DFT results

Formula	Space group	Functional	E_f [eV/atom]
InPuSnBr6	P-31c	r2SCAN+rVV10	-1.25